## Ti3MoCo2 (P4/mmm, tetragonal)
r2SCAN meta-GGA results
ħω_p: 3.77 eV
root mean square (RMS) electron velocity on the Fermi surface: 3.30 ×10⁵ m/s
λ × ρ0: 12.2 ×10⁻¹⁶ Ω m²
smallest principal plasma frequency: 1.54 eV
largest principal plasma frequency: 4.48 eV
ρ0λ along the best axis: 8.69 ×10⁻¹⁶ Ω m²

## Sr2AuGa3Al4 (P-4m2)
r2SCAN meta-GGA results
ħω_p: 4.30 eV
root mean square (RMS) electron velocity on the Fermi surface: 7.34 ×10⁵ m/s
λ × ρ0: 21.4 ×10⁻¹⁶ Ω m²
smallest principal plasma frequency: 2.02 eV
largest principal plasma frequency: 5.07 eV
ρ0λ along the best axis: 16.0 ×10⁻¹⁶ Ω m²

## ZrNbCo (Fddd, orthorhombic)
r2SCAN meta-GGA results
ħω_p: 2.74 eV
root mean square (RMS) electron velocity on the Fermi surface: 2.26 ×10⁵ m/s
λ × ρ0: 15.8 ×10⁻¹⁶ Ω m²
smallest principal plasma frequency: 2.39 eV
largest principal plasma frequency: 3.00 eV
ρ0λ along the best axis: 13.2 ×10⁻¹⁶ Ω m²

## Ga3Se4 (P-43m)
r2SCAN+rVV10 results
ħω_p: 3.58 eV
root mean square (RMS) electron velocity on the Fermi surface: 5.91 ×10⁵ m/s
λ × ρ0: 23.2 ×10⁻¹⁶ Ω m²